DFT results

Q: What does SevenNet-l3i5+D3(BJ) (machine-learned potential) give for monoclinic Hf2ZrSnS8 (P2/m, No. 10)?
A: The unit cell volume (Z = 1) is 264.1 Å³.

Q: What does r2SCAN meta-GGA give for rhombohedral Ba2InRh3O8 (R3m, No. 160)?
A: The unit cell volume (hexagonal axes, 42 atoms) is 637.9 Å³.